First-principles data

| Crystal | Space group | System | Method | E(−1/0) - E<sub>VBM</sub> [eV] | E<sub>CBM</sub> - E(−1/0) [eV] |
|---|---|---|---|---|---|
| m-ZrO<sub>2</sub> | - | pair made of a Ga-for-Zr substitution and a Hf-for-Zr substitution | HSE06 | 0.78 | 4.43 |
| CdZn<sub>4</sub>Te<sub>4</sub>Se | Imm2 | Li-for-Zn substitution, 4d site at (0, 0.4, 0.03) | r²SCAN+rVV10 with HSE06 band edges | 0.04 | 1.98 |